r2SCAN+rVV10 gives P4/nmm CaHBr(001) on I-4 Cu2ZnSnS4(100) an interface separation energy of 0.187 J/m².

DFT-r2SCAN gives Ni<sub>2</sub>Co<sub>7</sub> (Immm, orthorhombic) (+1% biaxial strain in the (100) plane) a magnetic moment per atom of 1.59 Bohr magnetons per atom.